GeSe₂S [P1̄]; HSE06 with spin-orbit coupling; theoretical band gap: 2.1 eV
4H-SiC [P63mc], C on Si's site next to S on C's site; HSE (remark: C_Si–S_C(+2) can rearrange into a lower defect; C_Si–S_C can rearrange into a lower defect); net spin moment at charge +2: 0 Bohr magnetons
Nb-W-Mo compound NbW₆Mo [Cmmm]; r²SCAN; unscreened intraband plasma energy: 7.24 eV; energy of the lowest plasmon mode: 15.47 eV; −Re(ε)/Im(ε) at a wavelength of 633 nm: 0.03; solar absorptance of an opaque sample: 37 %; luminous transmittance T_lum for a 10 nm thin film: 18 %; width of the hyperbolic region: 0.00 eV
CsFeI3 [C2/c]; r²SCAN+U+rVV10 shifted to the HSE06 gap; energy at which direct absorption first reaches 1 per micrometre: 3.47 eV; theoretical absorption onset energy minus bandgap: 0.15 eV; energy at which direct absorption first reaches 10 per micrometre: 3.81 eV; direct absorption coefficient at 589 nm: 0.00 per μm; photovoltaic efficiency limit of a 0.5 μm film from direct optical transitions: 1.2 %
Hf3RhPd2Al3, (10-10) film, about 12 Å thick (on the ordered crystal's own axes), with Pt for the outermost Pd; HSE; theoretical band gap: 0.0 eV
In₄NAs₃ [P2₁], aluminum-on-indium substitution (site 2 of 4), 1 in 16; GGA-PBEsol; ΔE_sub: -0.8 eV
Ca-Ag compound Ca₅Ag [C2/m], (100) surface plane, 12.1 Å film; PBEsol+D3 (remark: doubtful); mean density of states in a window of roughly ±0.2 eV centred on EF: 1.258 states/eV per atom
RaGeSi5N8 [Pmn21], B on Si's site; derived from HSE06, and from the study of a defect (r²SCAN, against HSE06's band edges); energy distance of the dopant acceptor level from the valence or conduction band edge, whichever is closer: 1.71 eV
HgCr2S4 [Fd-3m]; r²SCAN; volume per atom: 19 Å^3/atom
C₁₂H₁₂BBrCdN₈ [P4/n]; r²SCAN+rVV10; average net Bader charge per Cd atom: 1.26 e; average net Bader charge per B atom: 2.32 e; average net Bader charge per C atom: 0.61 e; average net Bader charge per N atom: -1.44 e; average net Bader charge per H atom: 0.11 e; average net Bader charge per Br atom: -0.72 e
Zn6GaAl5 [Cmmm]; r²SCAN; volume per atom: 15 Å^3/atom
Si₀.₆₄H₀.₃₆ glass (1.839 g/cc); r²SCAN with HSE06's shift (remark: a learned potential made the glass; this method failed a lab check: refractive index); index of refraction at 633 nm: 3.157